Calculated properties

At the DFT (r2SCAN) level, Pb2CuNpO6 (space group C2/m) shows a modulus of the Cu atomic spin moment with SO coupling of 0.63 Bohr magnetons and a modulus of the Np atomic spin moment with SO coupling of 0.94 Bohr magnetons. According to DFT (r2SCAN), Sc4Co3Pt (space group R-3m) has a modulus of the Sc atomic spin moment with SO coupling of 0.28 Bohr magnetons, a modulus of the Co atomic spin moment with SO coupling of 1.32 Bohr magnetons and a total spin magnetization with SOC of 1.34 μB per formula unit.